Simulation summary

r2SCAN run on PrFeO₄ (space group P2/c) finished: unit-cell volume (12 atoms) = 147.2 Å³
r²SCAN+SOC run on IrRu₃ (space group P6₃/mmc) finished: cell volume = 109.3 Å³, number of formula units Z = 2
MACE-MPA-0 (machine-learned potential) run on Cd2Zn2S3Te (space group P3m1) finished: conventional cell volume = 202.5 Å³, number of formula units Z = 1
r2SCAN run on Pd₆B (space group C2/c) finished: volume of the conventional unit cell = 392.6 Å³, number of formula units Z = 4
vdW-DF-C09 run on Sr₂TaO₂S₂ (space group Imm2) finished: unit cell volume (Z = 2) = 270.2 Å³
r²SCAN+U run on K₄LiTi₅F₂₀ (space group Cmmm) finished: unit-cell volume = 771.6 Å³, number of formula units Z = 2, volume per atom = 12.86 Å³
PET-OMat-S+D3(BJ) (machine-learned potential) run on Zn₂Hg₃Te₅ (space group I4̄m2) finished: conventional cell volume (20 atoms) = 644.5 Å³, volume per atom = 32.22 Å³
r²SCAN+rVV10 run on CsLiHg2Br6 (space group P-1) finished: unit cell volume = 301.9 Å³, number of formula units Z = 1, volume per atom = 30.19 Å³
PBE run on IrPtGe2 (space group Pmc21) finished: conventional cell volume (8 atoms) = 130.6 Å³
r²SCAN+U run on SrHfV₂O₈ (space group C2/c) finished: cell volume = 727.7 Å³, number of formula units Z = 4
r2SCAN run on Nd2Zn4Sb2As3 (space group R-3m) finished: cell volume V (hexagonal axes) = 813.8 Å³, number of atoms in the cell = 33
vdW-DF-cx run on YZr3 (space group P4/mmm) finished: volume of the conventional unit cell = 96.93 Å³, number of formula units Z = 1